Calculated properties

- cubic CuTe (space group F$\bar{4}$3m, cubic): GGA-PBE volume of the unit cell (8 atoms) 208.5 Å³
- YbSO4 (space group P6422): GGA-PBE volume of the unit cell (Z = 3) 283.7 Å³
- rhombohedral MgMn(BO$_3$)$_2$ (space group R$\bar{3}$, rhombohedral): r2SCAN+U volume of the unit cell (hexagonal axes) 261.9 Å³, number of atoms in the cell 30, volume per atom 8.730 Å³
- Zn5S2SeTe2 (space group Cm): PET-OMat-S (machine-learned potential) volume of the unit cell 487.0 Å³, number of formula units Z 2, volume per atom 24.35 Å³
- rhombohedral MgLa$_2$GeO$_6$ (space group R$\bar{3}$, rhombohedral): PBE0 volume of the unit cell (hexagonal axes) 350.2 Å³, number of formula units Z 3
- cubic BiTe (space group Fm$\bar{3}$m, cubic): GFN1-xTB (tight binding) volume of the unit cell 244.4 Å³, number of formula units Z 4
- orthorhombic TiCoAs (space group Pnma, orthorhombic): r2SCAN meta-GGA volume of the unit cell 159.2 Å³, number of atoms in the cell 12
- Cu2PbO2 (space group C2/c): WC volume of the unit cell 290.6 Å³, number of atoms in the cell 20
- monoclinic Cd$_3$Al$_3$Sb$_3$SO$_2$ (space group Cm, monoclinic): HISS volume of the unit cell 568.2 Å³, number of formula units Z 2
- hexagonal Cs$_5$NaSe$_3$ (space group P$\bar{6}$2m, hexagonal): vdW-DF-cx volume of the unit cell (Z = 1) 376.0 Å³
- cubic Ga$_4$AsN$_3$ (space group P$\bar{4}$3m, cubic): PBE+D3 volume of the unit cell (Z = 1) 115.5 Å³, volume per atom 14.44 Å³
- cubic Y$_2$NiZn (space group Fm$\bar{3}$m, cubic): BLYP volume of the unit cell 351.1 Å³, number of formula units Z 4
- hexagonal Ta$_3$Al$_3$C$_5$ (space group P6$_3$/mmc, hexagonal): GGA-PBEsol volume of the unit cell 243.0 Å³, number of atoms in the cell 22
- triclinic C$_{30}$H$_{36}$Cl$_4$Mn$_2$N$_6$ (space group P$\bar{1}$, triclinic): r2SCAN+rVV10 volume of the unit cell 786.2 Å³, number of atoms in the cell 78
- BaTiN2 (space group Cmce): r2SCAN+rVV10 volume of the unit cell (32 atoms) 561.9 Å³
- tetragonal Ti$_2$MnRu (space group P4/mmm, tetragonal): GGA-PBE volume of the unit cell 55.83 Å³, number of atoms in the cell 4